At the LDA level, CrIr3 in Pm-3m, #221 shows a largest local magnetic moment (spin contribution) of 1.349 Bohr magnetons.